HgZnGeS4 (I-4); HSE06+D3; volume of the unit cell (Z = 2): 310.9 Å³; volume per atom: 22.21 Å³
Mg$_{5}$HgO$_{6}$ (C2/m); SevenNet-0 (machine-learned potential); volume of the unit cell (24 atoms): 255.0 Å³; volume per atom: 10.63 Å³
Li3NiCoMnO6 (C2); PBE0; unit cell volume: 199.7 Å³; number of atoms in the cell: 24
Li$_{4}$IrO$_{4}$ (P2/c); r2SCAN; conventional cell volume: 178.0 Å³; number of formula units Z: 2
K$_{2}$MnCl$_{6}$ (Fm$\bar{3}$m); r2SCAN; volume of the unit cell: 911.1 Å³; number of atoms in the cell: 36
Pt$_{2}$Ge$_{3}$ (Pnma); r2SCAN; unit cell volume (Z = 4): 352.0 Å³; volume per atom: 17.60 Å³
Ti$_{6}$O (P$\bar{3}$1m); GFN1-xTB (tight binding); unit-cell volume: 110.8 Å³; number of formula units Z: 1
La4As3Se (Cmmm); r2SCAN; unit cell volume: 471.0 Å³; number of formula units Z: 2
Ga2AlP2Sb (P3m1); PET-MAD-S 1.6 (machine-learned potential); unit cell volume (Z = 1): 138.2 Å³
LiYAuIn (F-43m); r2SCAN; volume of the unit cell (Z = 4): 317.6 Å³; volume per atom: 19.85 Å³
NbWCo2 (Fm-3m); r2SCAN; cell volume V: 224.3 Å³; number of atoms in the cell: 16
A15 Cr$_{3}$Ga (Pm$\bar{3}$n); vdW-DF-cx; unit cell volume (8 atoms): 93.76 Å³; volume per atom: 11.72 Å³
NiMoCl6 (R-3); HSE06; cell volume (hexagonal axes, Z = 3): 525.3 Å³
Y2Pd2Au (P4/mbm); r2SCAN; volume of the conventional unit cell (10 atoms): 211.0 Å³
ZrTi$_{7}$Au$_{2}$Ag$_{2}$ (I4mm); PET-OMat-S (machine-learned potential); unit cell volume: 427.7 Å³; number of formula units Z: 2; volume per atom: 17.82 Å³
V4N (Pm-3m); HSE06; unit-cell volume: 58.36 Å³; number of formula units Z: 1
MgYCu$_{4}$ (F$\bar{4}$3m); HSE06; conventional cell volume: 381.6 Å³; number of formula units Z: 4
Hf$_{3}$PbO$_{8}$ (Immm); HSE06; conventional cell volume: 305.5 Å³; number of atoms in the cell: 24
CaCoF$_{4}$ (Cmmm); r²SCAN+U; volume of the unit cell (12 atoms): 164.0 Å³; volume per atom: 13.67 Å³
CuAlS$_{2}$ (R3m); AM05; unit cell volume (hexagonal axes): 222.5 Å³; number of formula units Z: 3; volume per atom: 18.54 Å³
Na$_{23}$AuSi$_{12}$O$_{36}$ (P1); HSE06; volume of the conventional unit cell (Z = 1): 935.3 Å³; volume per atom: 12.99 Å³
La$_{2}$Zr$_{3}$O$_{9}$ (P$\bar{1}$); r2SCAN; unit-cell volume: 376.3 Å³; number of atoms in the cell: 28
AgPbSeI (R3m); PET-MAD-S 1.6 (machine-learned potential); unit cell volume (hexagonal axes, Z = 3): 353.3 Å³
Hf2ZrV2O10 (R3m); r2SCAN; unit cell volume (hexagonal axes, 45 atoms): 448.9 Å³
LuScIn (P4/nmm); r²SCAN+SOC; cell volume V (6 atoms): 154.2 Å³
In$_{2}$AlAs$_{3}$ (P3m1); r2SCAN; volume of the conventional unit cell: 159.1 Å³; number of formula units Z: 1
Ga$_{3}$N$_{2}$P (P3m1); PBEsol; unit cell volume: 167.4 Å³; number of formula units Z: 2
ZrTa$_{2}$MoSi$_{2}$ (Cm); r²SCAN+SOC; cell volume: 195.4 Å³; number of formula units Z: 2
FeCo3Pd2 (P-3m1); PET-OMat-S (machine-learned potential); volume of the conventional unit cell (6 atoms): 76.32 Å³
In$_{2}$SnSe$_{5}$ (P1); PBEsol; unit-cell volume: 256.2 Å³; number of formula units Z: 1
CaPtP (P2$_{1}$3); r²SCAN+SOC; conventional cell volume (12 atoms): 240.8 Å³
HgPb$_{3}$S$_{2}$Se$_{2}$ (Pmm2); PBEsol; conventional cell volume (Z = 1): 208.9 Å³